Ba3P2 [P-3m1] was studied in HSE06, where its calculated energy band gap equals 0.93 eV. Within r²SCAN, a random solid solution of Ni3Si0.75Ge0.25 [#221] is found to have a formation energy per atom of -0.39 eV per atom.